Calculated properties

CuSbS in Pmn2_1, no. 31
functional: HSE
unit cell volume (Z = 2): 118.6 Å³
volume per atom: 19.77 Å³

TlAgZrSe3 in P21/m
functional: r²SCAN+rVV10
unit cell volume (Z = 2): 302.8 Å³
volume per atom: 25.23 Å³

Sr2La2Fe8Ge3Si5 in P4mm, no. 99
functional: r²SCAN
unit cell volume: 356.6 Å³
number of atoms in the cell: 20
volume per atom: 17.83 Å³

InPd4Sb3 in Imm2
functional: N12
unit cell volume: 317.2 Å³
number of formula units Z: 2
volume per atom: 19.83 Å³

Ca8Y7Bi8SbSe32 in C2/m, no. 12
functional: HSEsol
unit cell volume: 3130 Å³
number of formula units Z: 2

Sn4Sb in I4_1/a, no. 88
functional: r²SCAN
unit cell volume: 748.8 Å³
number of atoms in the cell: 20
volume per atom: 37.44 Å³

SnCF8 in Pc, no. 7
functional: r²SCAN+rVV10
unit cell volume: 269.0 Å³
number of atoms in the cell: 20

LiScU2O8 in C2/m, no. 12
functional: r²SCAN
unit cell volume: 306.2 Å³
number of formula units Z: 2
volume per atom: 12.76 Å³

BaMgSe2 in R-3m, no. 166
functional: GGA-PBE
unit cell volume (hexagonal axes, Z = 3): 340.8 Å³
volume per atom: 28.40 Å³

K2AgPaSe4 in P2/m
functional: r²SCAN+rVV10
unit cell volume (8 atoms): 223.2 Å³

Zr3Nb5Si8 in Pm, no. 6
functional: WC
unit cell volume: 256.6 Å³
number of atoms in the cell: 16

VO2 in Pnma, no. 62
functional: PET-OMat-S (machine-learned potential)
remark: doubtful: it relaxed to a cell whose proportions differ from the given one's by over 8%
unit cell volume (Z = 4): 199.1 Å³

InAlAsP in P3m1
functional: r²SCAN
unit cell volume: 97.03 Å³
number of formula units Z: 1

NbS2 in P-3m1, no. 164
functional: r²SCAN+rVV10
unit cell volume (3 atoms): 58.10 Å³

BaCeO3 in Imma
functional: r²SCAN
unit cell volume (Z = 4): 343.2 Å³

WMoS2Se2 in P-3m1
functional: PBE+D3(BJ)
unit cell volume (12 atoms): 222.6 Å³

Ti3WCo2 in P4/mmm
functional: MS-B86bl
unit cell volume (6 atoms): 83.90 Å³

Ta2CrMo in P4/mmm
functional: MACE-MPA-0 (machine-learned potential)
unit cell volume (Z = 1): 64.32 Å³
volume per atom: 16.08 Å³

TiCoSi in Pnma, no. 62
functional: DFT-LDA
unit cell volume (Z = 4): 148.4 Å³

Li6AsP in P-6m2, no. 187
functional: r²SCAN+SOC
unit cell volume: 122.7 Å³
number of formula units Z: 1

MgBe2Se3 in Cc, no. 9
functional: r²SCAN
unit cell volume: 478.0 Å³
number of atoms in the cell: 24
volume per atom: 19.92 Å³

SbS2 in C2/m, no. 12
functional: SevenNet-0+D3(BJ) (machine-learned potential)
unit cell volume: 526.4 Å³
number of formula units Z: 8

stringhamite (CaCuSiO4·H2O)
functional: r²SCAN+U
unit cell volume: 420.4 Å³
number of atoms in the cell: 40

Ni2AuSn in Fm-3m
functional: SevenNet-l3i5 (machine-learned potential)
unit cell volume: 237.8 Å³
number of formula units Z: 4

ZrGeO4 in I4_1/amd, no. 141
functional: r²SCAN
unit cell volume: 282.7 Å³
number of formula units Z: 4
volume per atom: 11.78 Å³

Co3NiSi8 in Cmmm, no. 65
functional: PET-MAD-S 1.6 (machine-learned potential)
unit cell volume: 301.1 Å³
number of formula units Z: 2

NaCl-type HgTe
functional: r²SCAN+rVV10
unit cell volume (8 atoms): 220.9 Å³

ordered Hf0.25Zr0.75N in Pm-3m, no. 221
functional: r²SCAN
unit cell volume: 95.44 Å³
number of atoms in the cell: 8

BaVN2 in Cmce, no. 64
functional: r²SCAN+rVV10
unit cell volume (32 atoms): 522.6 Å³

ZnTiMoO6 in Cm, no. 8
functional: MACE-MPA-0 (machine-learned potential)
unit cell volume: 222.7 Å³
number of atoms in the cell: 18

cubic RbBH4 in F-43m, no. 216
functional: r²SCAN0
unit cell volume (24 atoms): 331.7 Å³

NbBr5 in P-1
functional: optB88-vdW
unit cell volume: 371.8 Å³
number of formula units Z: 2
volume per atom: 30.98 Å³